{"formula": "Cu(OH)Br", "sg": "P-1", "xc": "r²SCAN+rVV10", "density [g/cm³]": 4.52, "energy above competing phases [meV/atom]": 13, "cohesive energy [eV/atom]": 3.45}
{"formula": "YTaN2", "sg": "P63/mmc", "xc": "r2SCAN meta-GGA", "density [g/cm³]": 10.23, "mean distance to the nearest neighbour [Å]": 2.272, "lattice constant a [Å]": 3.175, "lattice constant c [Å]": 11.07, "mean distance from Y to its 6 nearest neighbours [Å]": 2.351}
{"formula": "Ac2PbSe", "sg": "Cmcm", "xc": "r²SCAN+rVV10", "density [g/cm³]": 8.92, "energy above competing phases [meV/atom]": 95, "cohesive energy [eV/atom]": 4.77, "states at Fermi level [per eV per atom]": 0.62}
{"formula": "Li2HgSiS3Se", "sg": "Cm", "xc": "GGA-PBEsol", "density [g/cm³]": 4.124, "mean distance to the nearest neighbour [Å]": 2.270, "lattice constant a [Å]": 7.846, "lattice constant b [Å]": 7.753, "lattice constant c [Å]": 6.742, "β of the conventional cell [°]": 124.9}
{"formula": "Fe3CoB3", "sg": "C2/m", "xc": "r2SCAN meta-GGA", "density [g/cm³]": 7.25, "energy above competing phases [meV/atom]": 14, "cohesive energy [eV/atom]": 5.58, "states at Fermi level [per eV per atom]": 0.48}
{"formula": "sulvanite-type Cu3NbS4", "xc": "r2SCAN meta-GGA", "density [g/cm³]": 4.14, "energy above competing phases [meV/atom]": -59, "cohesive energy [eV/atom]": 4.46}
{"formula": "Na6MgSi8", "sg": "Pa-3", "xc": "r2SCAN meta-GGA", "density [g/cm³]": 1.66, "energy above competing phases [meV/atom]": 76, "cohesive energy [eV/atom]": 3.04}
{"formula": "amorphous antimony-tellurium-selenium (23 at.% Sb, 39 at.% Te and 38 at.% Se)", "xc": "r²SCAN+rVV10", "remark": "a learned potential made the glass", "density [g/cm³]": 5.418, "Young's modulus [GPa]": 18.015, "mean coordination": 2.430, "mean bond length [Å]": 2.709, "formation energy [eV/atom]": -0.037}
{"formula": "CaBiZnVO6", "sg": "P2_1", "xc": "r2SCAN meta-GGA", "density [g/cm³]": 6.59, "energy above competing phases [meV/atom]": 122, "cohesive energy [eV/atom]": 4.98}
{"formula": "amorphous germanium-silicon-arsenic-selenium (17 at.% Ge, 15 at.% Si, 8 at.% As and 60 at.% Se)", "xc": "r²SCAN+rVV10", "remark": "a learned potential made the glass", "density [g/cm³]": 3.90}
{"formula": "Cd4SeS3", "sg": "P-43m", "xc": "r2SCAN meta-GGA", "density [g/cm³]": 4.96, "energy above competing phases [meV/atom]": 6, "cohesive energy [eV/atom]": 2.74}
{"formula": "amorphous Si59Mg41 oxide", "xc": "r²SCAN+rVV10", "remark": "a learned potential made the glass", "density [g/cm³]": 2.655, "Young's modulus [GPa]": 88.776, "mean coordination of the cations": 4.312, "mean bond length [Å]": 1.805, "formation energy [eV/atom]": -2.979}
{"formula": "CPN3", "sg": "Pnma", "xc": "r²SCAN+rVV10", "density [g/cm³]": 2.06, "energy above competing phases [meV/atom]": 203, "cohesive energy [eV/atom]": 5.19}
{"formula": "ZrTi3N4", "sg": "R-3m", "xc": "r2SCAN meta-GGA", "density [g/cm³]": 5.96, "energy above competing phases [meV/atom]": 46, "cohesive energy [eV/atom]": 6.76, "states at Fermi level [per eV per atom]": 0.40}
{"formula": "amorphous Zn29.4In16.5O54.1", "xc": "r²SCAN+rVV10", "remark": "a learned potential made the glass", "density [g/cm³]": 6.13}
{"formula": "AlS", "sg": "Imm2", "xc": "r2SCAN meta-GGA", "density [g/cm³]": 2.09, "energy above competing phases [meV/atom]": 74, "cohesive energy [eV/atom]": 4.24}
{"formula": "BiGaO3", "sg": "R3c", "xc": "r2SCAN meta-GGA", "density [g/cm³]": 8.93, "energy above competing phases [meV/atom]": 48, "cohesive energy [eV/atom]": 4.35}
{"formula": "amorphous Ta20.6Zr7.5Hf1.8O70.1", "xc": "r²SCAN+rVV10", "remark": "a learned potential made the glass", "density [g/cm³]": 7.277, "Young's modulus [GPa]": 105.821, "mean coordination of the cations": 5.914, "mean bond length [Å]": 2.014, "formation energy [eV/atom]": -3.198}
{"formula": "RuIrO4", "sg": "Cmmm", "xc": "r2SCAN meta-GGA", "density [g/cm³]": 9.40, "energy above competing phases [meV/atom]": -2, "states at Fermi level [per eV per atom]": 0.40}
{"formula": "amorphous Mg21.2Si21.2O46.2N11.5", "xc": "r²SCAN+rVV10", "remark": "a learned potential made the glass", "density [g/cm³]": 2.844, "Young's modulus [GPa]": 123.633, "mean coordination of the cations": 4.409, "mean bond length [Å]": 1.876, "formation energy [eV/atom]": -2.582}
{"formula": "Co2RhSb3", "sg": "P6_3/mmc", "xc": "r²SCAN+rVV10", "density [g/cm³]": 9.43, "energy above competing phases [meV/atom]": 88, "cohesive energy [eV/atom]": 4.23, "states at Fermi level [per eV per atom]": 0.49}
{"formula": "amorphous Al24.4Hf14.9O49.2N11.5", "xc": "r²SCAN+rVV10", "remark": "a learned potential made the glass", "density [g/cm³]": 6.09}
{"formula": "Ni18GaO38", "sg": "R-3", "xc": "r2SCAN meta-GGA", "density [g/cm³]": 4.94, "cohesive energy [eV/atom]": 4.31, "states at Fermi level [per eV per atom]": 0.30}
{"formula": "W2CuGa4Al", "sg": "P-4m2", "xc": "revTPSS", "density [g/cm³]": 10.73, "states at Fermi level [per eV per atom]": 0.15}
{"formula": "amorphous Si30.4Y8.9Al3O16.2N41.6", "xc": "r²SCAN+rVV10", "remark": "a learned potential made the glass", "density [g/cm³]": 3.53}
{"formula": "PtCoNi2Al4", "sg": "Amm2", "xc": "GGA-PBEsol", "density [g/cm³]": 8.099, "mean distance to the nearest neighbour [Å]": 2.493, "lattice constant a [Å]": 2.900, "lattice constant b [Å]": 5.802, "lattice constant c [Å]": 11.68, "mean distance from the Pt site to its 14 nearest neighbours [Å]": 2.725}
{"formula": "BiSbS", "sg": "Pmmn", "xc": "r²SCAN+rVV10", "density [g/cm³]": 7.18, "energy above competing phases [meV/atom]": 109, "cohesive energy [eV/atom]": 2.95, "states at Fermi level [per eV per atom]": 0.32}
{"formula": "CrVS3", "sg": "P-1", "xc": "r2SCAN meta-GGA", "density [g/cm³]": 3.83, "energy above competing phases [meV/atom]": 38, "cohesive energy [eV/atom]": 4.51, "states at Fermi level [per eV per atom]": 0.08}
{"formula": "La3Pd4Ga4", "sg": "Immm", "xc": "r2SCAN meta-GGA", "remark": "elastically unstable", "density [g/cm³]": 8.24}
{"formula": "Li2InRhF8", "sg": "P2_12_12", "xc": "r2SCAN meta-GGA", "density [g/cm³]": 4.82, "energy above competing phases [meV/atom]": 12, "cohesive energy [eV/atom]": 4.11}
{"formula": "YAgTa2Te6", "sg": "Cm", "xc": "r²SCAN+rVV10", "density [g/cm³]": 7.78, "energy above competing phases [meV/atom]": 128, "cohesive energy [eV/atom]": 4.48, "states at Fermi level [per eV per atom]": 0.43}
{"formula": "Ba2WO5", "sg": "Pnma", "xc": "r2SCAN meta-GGA", "density [g/cm³]": 7.29, "energy above competing phases [meV/atom]": -23, "cohesive energy [eV/atom]": 6.23}